ordered ZnTe0.8Se0.2 [I-4] | r²SCAN+rVV10 | mean surface energy of the equilibrium morphology 0.46 J m-2 | Wulff area fraction of the main facet family 67 % | degree of flatness of the equilibrium particle shape 1 | elongation of the equilibrium crystal habit 1 | equilibrium morphology sphericity 0.90 | formation energy ΔE_f for a 5 nm crystallite -0.482 eV atom⁻¹
NaRuO3 [R-3] | r²SCAN | mean surface energy of the equilibrium morphology 0.62 J m-2 | Wulff area fraction of the main facet family 43 % | degree of flatness of the equilibrium particle shape 2.07 | elongation of the equilibrium crystal habit 1 | equilibrium morphology sphericity 0.85 | formation energy ΔE_f for a 5 nm crystallite -1.343 eV atom⁻¹
KU2Se6 [Pnma] | r²SCAN+rVV10 | mean surface energy of the equilibrium morphology 0.40 J m-2 | Wulff area fraction of the main facet family 60 % | degree of flatness of the equilibrium particle shape 1.53 | elongation of the equilibrium crystal habit 2.1 | equilibrium morphology sphericity 0.80 | formation energy ΔE_f for a 5 nm crystallite -1.200 eV atom⁻¹
TiAsTe [Immm] | r²SCAN | mean surface energy of the equilibrium morphology 0.47 J m-2 | Wulff area fraction of the main facet family 73 % | degree of flatness of the equilibrium particle shape 1.97 | elongation of the equilibrium crystal habit 1.44 | equilibrium morphology sphericity 0.75 | formation energy ΔE_f for a 5 nm crystallite -0.661 eV atom⁻¹